Calculated properties

compound & space group & system & method & remark & surface electron affinity [eV] \\
\hline
Ba1 Cu2 S2(101) surface & I4/mmm & terminated by S over Cu, from the bulk band edges & HSE06 & - & 3.7 \\
monoclinic CaSi$_2$O$_5$(110) surface & - & terminated by O over CaSi, from the bulk band edges & HSE06 & - & 1.8 \\
cryolite-type sodium hexafluorovanadate(III) & - & (10-1) surface, terminated by F over F, from the bulk band edges & r²SCAN+U & - & 3.8 \\
Ca2 Mo1 Nb1 O6(11-1) surface & C2/m & terminated by O over NbMoO$_2$, from the bulk band edges & r²SCAN+U & - & 2.4 \\
H2 O8 Se2 Zn1(010) surface & P2$_1$/c & terminated by O (out of 3 O) over Se, 2 O (out of 3 O), O and ZnH, from the bulk band edges & HSE06 & - & 5.8 \\
Zn2BeO3 & Imm2 & (110) surface, ending in half a plane of O over Zn, from the bulk band edges & r2SCAN & - & 3.5 \\
scandium(III) selenide(131) surface & C2/m & terminated by Sc$_2$Se$_3$ over Sc$_2$Se$_3$, from the bulk band edges & r2SCAN & - & 4.5 \\
strontium polonide(001) surface & Fm-3m & 10.1 Å film & mTASK & - & 0.9 \\
Mg2 Pb2 S5 Sn1(11-20) surface & R3m & 7.9 Å film & HISS & doubtful: the cells may differ in a second way, such as a distortion that only some of them made, so their differences needn't come from the stated change & 2.9 \\
Hf1 Pd4 Sb4 Ti2(101) surface & I-42m & terminated by half a plane of Sb over Pd, from the bulk band edges & HSE06 & - & 3.8 \\
sulvanite Cu$_3$NbTe$_4$(100) surface & P-43m & terminated by half a plane of Cu over 2 Te, from the bulk band edges & r²SCAN+rVV10 & - & 3.5 \\
Cd1 Cu2 Ge1 Se2 Te2(001) surface & C2 & terminated by half a plane of Cd over Te, from the bulk band edges & r²SCAN+rVV10 & - & 4.6 \\
PbSnTe2 & P4/mmm & (001) surface, ending in PbTe over SnTe, from the bulk band edges & r²SCAN+rVV10 & - & 3.5 \\
F2 O1 Ru1(001) surface & Immm & terminated by F over RuO, from the bulk band edges & r²SCAN+rVV10 & - & 6.2 \\
Al1 F5 Mg1(101) surface & Immm & terminated by half a plane of AlF$_2$ over F, from the bulk band edges & r2SCAN & - & 1.8 \\
Al2 S1 Se2(010) surface & Imm2 & 11.3 Å film & LDA & - & 4.2 \\